Computed values

Formula & Method & Cell volume (hexagonal axes) [Å³] & Number of atoms in the cell & Volume per atom [Å³] \\
\hline
geikielite (MgTiO$_3$) & PET-OMAD-S+D3(BJ) (machine-learned potential) & 299.4 & 30 & 9.979 \\